Y<sub>2</sub>PtGa<sub>3</sub> intermetallic (Cm) / DFT-r2SCAN / Fermi-level DOS including spin-orbit effects 0.38 per eV per atom